Task: estimate the r2SCAN result for Ni2SeS (space group Cmm2).
Answer: ΔE_hull 91 meV atom⁻¹, cohesive energy (E_coh) 4.02 eV per atom, electronic DOS g(EF) 1.01 per eV per atom, bare electronic specific heat coefficient γ 9.56 mJ/(mol K²) and ρ_calc 5.45 g/cm^3

Q: What does r2SCAN give for La6Ni2Ga (space group Immm)?
A: The ΔE_hull is 15 meV atom⁻¹, the cohesive energy (E_coh) is 4.26 eV per atom, the electronic DOS g(EF) is 0.77 per eV per atom, the bare electronic specific heat coefficient γ is 16.20 mJ/(mol K²) and the ρ_calc is 6.56 g/cm^3.

Q: What does r2SCAN give for Y3Cu4Ga4 (space group Immm)?
A: The ΔE_hull is 42 meV atom⁻¹, the cohesive energy (E_coh) is 4.07 eV per atom, the electronic DOS g(EF) is 0.73 per eV per atom, the bare electronic specific heat coefficient γ is 18.8 mJ/(mol K²) and the ρ_calc is 6.74 g/cm^3.

Task: estimate the r2SCAN+rVV10 result for Tl2EuCl8 (space group P2/c).
Answer: ΔE_hull 68 meV atom⁻¹, cohesive energy (E_coh) 3.05 eV per atom, electronic DOS g(EF) 0.40 per eV per atom, bare electronic specific heat coefficient γ 10.4 mJ/(mol K²), ρ_calc 4.72 g/cm^3 and ΔEf with SOC -1.435 eV per atom